Computed values

According to r2SCAN, LaSnRuTiO₆ (F4̄3m) has a volume of the conventional unit cell of 486.9 Å³ and a number of formula units Z of 4.
According to r2SCAN+rVV10, NiAuTe (P4/nmm) has a volume of the unit cell of 124.0 Å³ and a number of formula units Z of 2.